| crystal | space group | system | method | result |
|---|---|---|---|---|
| Li3AlSiO5 | Pna2_1 | - | r²SCAN shifted to the HSE06 gap | static refractive index n(0) 1.59; optical permittivity ε_opt 2.51; refractive index at 589 nm 1.60; zero-frequency electronic birefringence Δn(0) 0.006; Δn(589 nm) 0.007; Abbe coefficient 74 |
| YMn2Ge2 | I4/mmm | (112) surface | r2SCAN meta-GGA | E_surf 1.25 J m-2 |
| Li2NpO3 | Cmmm | - | r2SCAN meta-GGA | ΔE_hull 47 meV per atom; E_coh per atom 5.46 eV per atom; D_calc 6.61 g/cm3; formation energy with SOC -2.812 eV per atom |
| Pt3Cu4 | R3 | - | r2SCAN meta-GGA | average imaginary part of the interband relative permittivity (800–2500 nm) 54 |